Calculated properties

r²SCAN+rVV10 run on SeF [P1] finished: hull distance = 46 meV per atom, cohesive energy of the solid = 2.89 eV per atom, density = 3.99 g cm⁻³
r²SCAN+rVV10 run on Cs₂As₂Te₅ [P-1] finished: hull distance = 93 meV per atom, cohesive energy of the solid = 2.68 eV per atom, density = 4.98 g cm⁻³, formation energy with SOC = -0.439 eV per atom
r²SCAN+rVV10 run on monoclinic As₂Te₃ finished: hull distance = 0.0 meV per atom, cohesive energy of the solid = 2.73 eV per atom, density = 6.04 g cm⁻³, formation energy with SOC = -0.003 eV per atom [experiment: cohesive energy 2.64 eV per atom (heats of formation), density 6 g/cm³ (300 K), formation enthalpy -38 kJ/mol]
r²SCAN+rVV10 run on RbPaH₂Cl₈ [P-1] finished: hull distance = 9 meV per atom, cohesive energy of the solid = 3.63 eV per atom, density = 3.22 g cm⁻³, formation energy with SOC = -1.731 eV per atom
r²SCAN run on Lu₂Mo₄O₁₅ [P2₁/c] finished: hull distance = 0.0 meV per atom, cohesive energy of the solid = 6.10 eV per atom, density = 5.00 g cm⁻³
r²SCAN+rVV10 run on Cs₃CeY₃Se₈ [R-3m] finished: hull distance = 16 meV per atom, cohesive energy of the solid = 4.76 eV per atom, density = 4.68 g cm⁻³
r²SCAN run on CsNi(CN)₂Cl [I4/mmm] finished: hull distance = 149 meV per atom, cohesive energy of the solid = 4.99 eV per atom, density = 3.32 g cm⁻³
r²SCAN+rVV10 run on RbKPu₂Cl₈ [P2/m] finished: hull distance = 102 meV per atom, cohesive energy of the solid = 4.02 eV per atom, density = 3.76 g cm⁻³, formation energy with SOC = -2.359 eV per atom